According to DFT-r2SCAN, CuSbS2 [C2/c] has an electron effective mass along b of 0.54 m_e, an electron mass 2° off the c-axis of 0.65 m_e and a conduction-band effective mass 2° off the bc-plane normal of 2.2 m_e. According to DFT-r2SCAN, Hf4Pd15Al [P4/mmm] has an average Bader volume of Hf of 12.4 Å³, an average Bader volume of Pd of 16.9 Å³ and an average Bader volume of Al of 8.2 Å³. At the r²SCAN+rVV10 level, a film of IrO2 (100) on YCrO3 (001) shows a closest atomic contact across the interface of 1.91 angstrom and an interface dipole potential of 1.90 eV. At the HSE12 level, SnSi9 [Imm2] shows a V/N of 21.2 Å³ per atom. According to r²SCAN+rVV10 with HSE06 band edges, CuGaS2 (110) grown on CuAlS2 (110) (remark: this method missed its lab check) has a ΔEc (CuGaS2 relative to CuAlS2) of -0.64 eV. At the DFT-r2SCAN level, Ta3Mo8 [C2/m] shows a distance between nearest molybdenum atoms of 2.67 angstrom and a nearest-neighbour bond length d(Ta–Mo) of 2.75 angstrom. According to DFT-HSE06, a configurationally random alloy of Mg0.5Zn0.5SiP2 [I-42d] has a computed fundamental gap including spin–orbit effects of 2.01 eV and a computed bowing constant of the band gap of -0.07 eV. According to DFT-r2SCAN, BaRh6B4 [P6/mmm] has a width of the photon-energy range with hyperbolic dispersion of 0.00 eV and an average interband ε₂ between 800 and 2500 nm of 19. According to r²SCAN+rVV10, a-La0.53Zr0.4Ge0.07O1.735 (remark: a learned potential made the glass) has a mass density of 5.91 g/cc. According to DFT-r2SCAN, Mg5CrSe6 [C2/m] has an effective mass of electrons of 3.60 m_e. According to r²SCAN with spin–orbit coupling, electrons in HgCd3Te4 [I-42m] (remark: The undoped crystal's own electrons and holes change the coefficient by 10 μV/K or more up to 10¹⁸ per cm³ at 900 K, and the second set's often at heavier doping and lower temperature too. Those values hang on the gap, and on giving electrons and holes the same relaxation time. r2SCAN usually makes a gap too narrow. HSE06 gives these bands a gap of 0.87 eV) has a S (300 K, doping 1e+18 cm⁻³) of -151 μV/K and a S (300 K, doping 1e+19 cm⁻³) of -49 μV/K. At the DFT-r2SCAN level, Rh3PuO6 [Cmmm] shows a V/N of 11.8 Å³ per atom. At the rev-vdW-DF2+SOC level, Mo3VS8 [P-6m2] shows a magnetic moment of 0.06 μB/atom. According to r²SCAN+rVV10, the Pb (100)/ML MoSi2N4 contact has an unrelaxed work of separation W_sep of 0.291 J/m2, a vertical distance between the monolayer and the surface of 3.556 angstrom, a contact work function of 3.923 eV and a vacuum level change (sheet-covered minus bare surface) of -0.252 eV. At the r²SCAN+rVV10 level, Cmcm Ta3N5(110) on R-3c LaAlO3(01-12) shows a closest atomic contact across the interface of 1.95 angstrom. According to r²SCAN+D3(BJ), K4SeSO6 [P3m1] has a computed band gap of 4.79 eV. At the r²SCAN+U level, Ce2O2IBr [P4mm] shows a Ce-site μ_spin magnitude (incl. SOC) of 0.93 Bohr magnetons and a net spin magnetic moment including spin–orbit interaction of 1.98 μB per formula unit. At the r²SCAN+rVV10 level, β-CdIn2Se4 [I-4] shows an elastic constant C16 of 0.6 GPa. According to r²SCAN+rVV10, a film of In (001) on Nb3S4 (10-10) has an ideal work of separation of 1.31 J/m2, a closest atomic contact across the interface of 2.99 angstrom and a contact potential difference of 0.389 eV. According to PBEsol+DMFT, Fe3Al [I4/mmm] has a largest paramagnetic-state d-shell local moment at long times of 2.199 Bohr magnetons and a maximum short-time (τ = 0) d-shell moment of 2.531 Bohr magnetons. According to DFT-r2SCAN, ZnCdO2 [P4/mmm] (+2.4% uniaxial strain along [001]) has a density of states N(E) averaged over approximately EF ± 0.2 eV of 0.042 states/eV per atom, an energy difference ΔE with respect to the unstrained lattice of 2.769 meV per atom and a uniaxial tensile stress (negative in compression) of 3.136 GPa. According to DFT-r2SCAN, NaMnO4 [P21/c] has a bandgap pressure coefficient αP of -50.8 meV/GPa, a computed bandgap volume deformation potential αV of 1.11 eV, a computed volume deformation potential of the minimum direct band gap of 1.11 eV and a B of 21.8 GPa. According to r²SCAN+rVV10, AcS2 [P21/c] has a V/N of 25.3 Å³ per atom. At the r²SCAN+U level, SrNi2F8 [C2] shows a mean Sr on-site force constant of 84 N/m, a mean Ni on-site force constant of 495 N/m and a mean F on-site force constant of 141 N/m. At the DFT-r2SCAN level, RbSr2NbO5 [Immm] shows an electron effective mass along [100] of 0.79 m_e, an effective mass of electrons along the crystallographic c axis of 2.2 m_e and an electron effective mass along b of 5.7 m_e. At the vdW-DF-cx level, CsCl-type RuSi (-3.6% uniaxial strain along [111]) shows a minimum optical phonon frequency ω_min at the Γ point (imaginary modes negative) of 195.5 cm⁻¹. At the r²SCAN+rVV10 level, C9H10BrNO4S [P-1] shows a shear modulus of elasticity of 4.5 GPa, a modulus of elasticity of 12.0 GPa, a Poisson coefficient of 0.34, a ρ of 1.88 g/cc, a B of 11.8 GPa and an AU of 8.0. At the r²SCAN+rVV10 level, AgAuCl2 [C2/m] shows an effective mass of electrons of 0.66 m_e. At the DFT-r2SCAN level, Ni3AuH [Pm-3m] (remark: the magnetic order is undecided) shows a maximum local magnetic moment of 0.48 Bohr magnetons, a magnetic polarization J of 0.00 T, a spin polarization ratio at the Fermi energy (absolute value) of 0.00 % and an energy advantage of parallel spin alignment over the best alternative arrangement of -3 meV per magnetic atom. According to DFT-PBEsol, YGaCu2Te4 [P2/m] has a minimum optical phonon frequency ω_min at the Γ point (imaginary modes negative) of -54.20 cm⁻¹. At the r²SCAN+U level, Ag2PdCr2O6 [C2/m] shows a computed lowest direct bandgap of 1.49 eV. At the MACE-MPA-0+D3(BJ) (machine-learned potential) level, Mg2SeTe [R-3m] shows a minimum optical phonon frequency ω_min at the Γ point (imaginary modes negative) of 81.49 cm⁻¹.